First-principles data

At the r2SCAN+rVV10 level, NaLiCdTe2 [P3m1] shows an energy above hull (E_hull) of 0.0 meV per atom, a cohesive energy Ec of 2.73 eV per atom, a D_calc of 4.71 g/cc and a spin-orbit-corrected formation energy per atom of -0.910 eV per atom.
In experiments on ZnO (P63mc), the cohesive energy is 728.18 kJ/mol (enthalpy of atomisation at 298.15 K) and the density is 5.61 g/cm³ (theoretical density). According to r²SCAN, ZnO [P3m1] has an energy above hull (E_hull) of 6 meV per atom, a cohesive energy Ec of 3.79 eV per atom and a D_calc of 5.73 g/cc.
At the r²SCAN level, Cs3TlNp2O9 [P-3m1] shows an energy above hull (E_hull) of 119 meV per atom, a cohesive energy Ec of 4.88 eV per atom, a D_calc of 7.20 g/cc and a spin-orbit-corrected formation energy per atom of -2.348 eV per atom.
According to r2SCAN+rVV10, CuAlGeTe4 [I-4] has an energy above hull (E_hull) of 0.0 meV per atom, a cohesive energy Ec of 3.39 eV per atom, a D_calc of 5.49 g/cc and a spin-orbit-corrected formation energy per atom of -0.245 eV per atom.
According to r2SCAN+rVV10, In2GaAlS4 [I-4] has an energy above hull (E_hull) of 147 meV per atom, a cohesive energy Ec of 3.77 eV per atom and a D_calc of 3.92 g/cc.
At the r²SCAN level, Tl2CuF4 [I4/mmm] shows an energy above hull (E_hull) of 13 meV per atom, a cohesive energy Ec of 3.55 eV per atom, a D_calc of 7.69 g/cc and a spin-orbit-corrected formation energy per atom of -1.842 eV per atom.
At the r2SCAN+rVV10 level, CsCd3Br7 [C2/m] shows an energy above hull (E_hull) of 72 meV per atom, a cohesive energy Ec of 2.56 eV per atom and a D_calc of 5.10 g/cc.
According to r²SCAN, Nb2Te3O11 [P2_12_12] has an energy above hull (E_hull) of 0.0 meV per atom, a cohesive energy Ec of 5.05 eV per atom, a D_calc of 4.99 g/cc and a spin-orbit-corrected formation energy per atom of -1.857 eV per atom.
At the r2SCAN+rVV10 level, Cd(SeH)Br [C2/m] shows an energy above hull (E_hull) of 40 meV per atom, a cohesive energy Ec of 2.50 eV per atom and a D_calc of 4.34 g/cc.
At the r2SCAN+rVV10 level, K4CeTb3S8 [R-3m] shows an energy above hull (E_hull) of 4 meV per atom, a D_calc of 4.07 g/cc and a total magnetic moment without the Tb 4f contribution of 1 μB per formula unit.
According to r2SCAN+rVV10, Sr8Sb4OF2 [I4/mmm] has an energy above hull (E_hull) of 17 meV per atom, a cohesive energy Ec of 4.22 eV per atom, a D_calc of 4.79 g/cc and a spin-orbit-corrected formation energy per atom of -2.131 eV per atom.
At the r²SCAN level, Na4NpO4 [C2/m] shows an energy above hull (E_hull) of 41 meV per atom, a cohesive energy Ec of 4.44 eV per atom, a D_calc of 4.74 g/cc and a spin-orbit-corrected formation energy per atom of -2.219 eV per atom.
According to r2SCAN+rVV10, PdSe6I2 [P-1] has an energy above hull (E_hull) of 3 meV per atom, a cohesive energy Ec of 2.72 eV per atom, a D_calc of 5.37 g/cc and a spin-orbit-corrected formation energy per atom of -0.103 eV per atom.
At the r²SCAN level, Sr2La3PaN6 [C2/m] shows an energy above hull (E_hull) of 13 meV per atom, a cohesive energy Ec of 5.71 eV per atom, a D_calc of 6.95 g/cc and a spin-orbit-corrected formation energy per atom of -1.509 eV per atom.
According to r2SCAN+rVV10, K3YSb2Te6 [C2/m] has an energy above hull (E_hull) of 2 meV per atom, a cohesive energy Ec of 3.27 eV per atom, a D_calc of 4.79 g/cc and a spin-orbit-corrected formation energy per atom of -0.951 eV per atom.
At the r2SCAN+rVV10 level, C9H13AgBr2N4S [P-1] shows an energy above hull (E_hull) of 214 meV per atom, a cohesive energy Ec of 4.39 eV per atom and a D_calc of 2.22 g/cc.